[r²SCAN + SOC] AsBiOSr4 (space group I4mm, No. 107), holes: Seebeck coefficient (1e+18 cm⁻³ doping, 300 K) = 449 uV/K, Seebeck coefficient (1e+19 cm⁻³ doping, 300 K) = 253 uV/K, Seebeck coefficient (1e+20 cm⁻³ doping, 300 K) = 76 uV/K, Seebeck coefficient (1e+21 cm⁻³ doping, 300 K) = 26 uV/K
[HSE06 + SOC] HLi3O4Te (space group P2_1/m, No. 11), holes: Seebeck coefficient (1e+18 cm⁻³ doping, 300 K) = 640 uV/K, Seebeck coefficient (1e+19 cm⁻³ doping, 300 K) = 442 uV/K, Seebeck coefficient (1e+20 cm⁻³ doping, 300 K) = 249 uV/K, Seebeck coefficient (1e+21 cm⁻³ doping, 300 K) = 90 uV/K
[HSE06 + SOC] LiBaAlF6 (space group P21/c), holes (remark: The holes are so heavy that they may hop rather than move in bands, which the calculation assumes): Seebeck coefficient (1e+18 cm⁻³ doping, 300 K) = 844 uV/K, Seebeck coefficient (1e+19 cm⁻³ doping, 300 K) = 646 uV/K, Seebeck coefficient (1e+20 cm⁻³ doping, 300 K) = 447 uV/K, Seebeck coefficient (1e+21 cm⁻³ doping, 300 K) = 249 uV/K
[r²SCAN + SOC] B3CsH8 (space group Cmcm, No. 63), n-type conduction: Seebeck coefficient (1e+18 cm⁻³ doping, 300 K) = -530 uV/K, Seebeck coefficient (1e+19 cm⁻³ doping, 300 K) = -335 uV/K, Seebeck coefficient (1e+20 cm⁻³ doping, 300 K) = -166 uV/K, Seebeck coefficient (1e+21 cm⁻³ doping, 300 K) = -105 uV/K
[r²SCAN + SOC] Na2Mg(SeO4)2·2H2O (space group P-1), electrons: Seebeck coefficient (1e+18 cm⁻³ doping, 300 K) = -416 uV/K, Seebeck coefficient (1e+19 cm⁻³ doping, 300 K) = -224 uV/K, Seebeck coefficient (1e+20 cm⁻³ doping, 300 K) = -75 uV/K
[r²SCAN + SOC] alpha-B3NdO6, holes: Seebeck coefficient (1e+18 cm⁻³ doping, 300 K) = 668 uV/K, Seebeck coefficient (1e+19 cm⁻³ doping, 300 K) = 470 uV/K, Seebeck coefficient (1e+20 cm⁻³ doping, 300 K) = 276 uV/K, Seebeck coefficient (1e+21 cm⁻³ doping, 300 K) = 110 uV/K
[r²SCAN + SOC] Sr3Si2B6O16 (space group P-1), holes (remark: The holes are so heavy that they may hop rather than move in bands, which the calculation assumes): Seebeck coefficient (1e+18 cm⁻³ doping, 300 K) = 762 uV/K, Seebeck coefficient (1e+19 cm⁻³ doping, 300 K) = 564 uV/K, Seebeck coefficient (1e+20 cm⁻³ doping, 300 K) = 366 uV/K, Seebeck coefficient (1e+21 cm⁻³ doping, 300 K) = 174 uV/K
[r²SCAN + SOC] BF5Li2 (space group I4_1/amd, No. 141), n-type conduction: Seebeck coefficient (1e+18 cm⁻³ doping, 300 K) = -450 uV/K, Seebeck coefficient (1e+19 cm⁻³ doping, 300 K) = -256 uV/K, Seebeck coefficient (1e+20 cm⁻³ doping, 300 K) = -94 uV/K, Seebeck coefficient (1e+21 cm⁻³ doping, 300 K) = -22 uV/K
[r²SCAN + SOC] pilsenite (Bi4Te3), holes (remark: The undoped crystal's own electrons and holes change the coefficient by 10 μV/K or more up to 10¹⁹ per cm³ at 300 K, up to 10²⁰ at 600 K and up to 10²⁰ at 900 K, and the second set's often at heavier doping and lower temperature too. Those values, of which some even have their sign reversed, hang on the overlap, and on giving electrons and holes the same relaxation time. r2SCAN can close a real gap): Seebeck coefficient (1e+18 cm⁻³ doping, 300 K) = -90 uV/K, Seebeck coefficient (1e+19 cm⁻³ doping, 300 K) = -65 uV/K, Seebeck coefficient (1e+20 cm⁻³ doping, 300 K) = 112 uV/K
[r²SCAN + SOC] In3AlO6 (space group R-3), holes: Seebeck coefficient (1e+18 cm⁻³ doping, 300 K) = 764 uV/K, Seebeck coefficient (1e+19 cm⁻³ doping, 300 K) = 566 uV/K, Seebeck coefficient (1e+20 cm⁻³ doping, 300 K) = 367 uV/K, Seebeck coefficient (1e+21 cm⁻³ doping, 300 K) = 168 uV/K
[HSE06 + SOC] Ag2BiScSe4 (space group P2/m, No. 10), holes: Seebeck coefficient (1e+18 cm⁻³ doping, 300 K) = 337 uV/K, Seebeck coefficient (1e+19 cm⁻³ doping, 300 K) = 162 uV/K, Seebeck coefficient (1e+20 cm⁻³ doping, 300 K) = 64 uV/K, Seebeck coefficient (1e+21 cm⁻³ doping, 300 K) = 41 uV/K
[HSE06 + SOC] Na2O3Te (space group P2_1/c, No. 14), n-type conduction: Seebeck coefficient (1e+18 cm⁻³ doping, 300 K) = -580 uV/K, Seebeck coefficient (1e+19 cm⁻³ doping, 300 K) = -383 uV/K, Seebeck coefficient (1e+20 cm⁻³ doping, 300 K) = -193 uV/K, Seebeck coefficient (1e+21 cm⁻³ doping, 300 K) = -56 uV/K